intermetallic LiCaLaIr$_3$ (space group R3m) by DFT (r2SCAN) => E$_f$ -0.52 eV/atom
PtI$_2$Br$_2$ (space group Cmmm) by rev-vdW-DF2 => E$_f$ -0.20 eV/atom